Calculated properties

Task: estimate the PET-OMAD-S (machine-learned potential) result for TiAuIn intermetallic in F-43m.
Answer: lowest optical phonon at the zone centre (negative if imaginary) 171.6 cm⁻¹, mean linear thermal expansion coefficient at 300 K 11.03 10⁻⁶/K, mean Grüneisen parameter at 300 K 2.003, heat capacity at constant pressure at 300 K 72.66 J/(mol K) and entropy at 298.15 K 108.00 J/(mol K)

Task: estimate the r2SCAN result for Ag5Au5Ga2 intermetallic in C2/m.
Answer: energy above hull 44 meV/atom, cohesive energy 3.17 eV/atom, states at Fermi level 0.27 per eV per atom, unenhanced Sommerfeld coefficient 7.6 mJ/(mol K²), density 13.25 g/cm³ and formation energy with spin-orbit coupling -0.078 eV/atom

Q: What does r2SCAN+U give for Ni1 O4 P1 in C2?
A: The energy above hull is 234 meV/atom, the states at Fermi level is 0.11 per eV per atom, the unenhanced Sommerfeld coefficient is 1.50 mJ/(mol K²) and the density is 3.43 g/cm³.

Task: estimate the r2SCAN+rVV10 result for CaCuMnTe3 in P21/m.
Answer: energy above hull 82 meV/atom, cohesive energy 3.67 eV/atom, states at Fermi level 0.38 per eV per atom, unenhanced Sommerfeld coefficient 5.40 mJ/(mol K²), density 5.89 g/cm³ and formation energy with spin-orbit coupling -0.778 eV/atom